## Pt2PdSc3 [P4/mmm, tetragonal]
r²SCAN results
ΔE_hull: 18 meV per atom
energy of cohesion: 5.77 eV atom⁻¹
D(E_F): 0.56 per eV per atom
bare linear specific-heat coefficient γ_b: 7.92 mJ/(mol K²)
volumetric mass density: 9.83 g/cm^3
formation energy with SOC: -1.161 eV atom⁻¹

## CaIn2Bi3 [C2/c]
r2SCAN+rVV10 results
ΔE_hull: 88 meV per atom
energy of cohesion: 2.80 eV atom⁻¹
D(E_F): 0.44 per eV per atom
bare linear specific-heat coefficient γ_b: 6.18 mJ/(mol K²)
volumetric mass density: 8.53 g/cm^3
formation energy with SOC: -0.276 eV atom⁻¹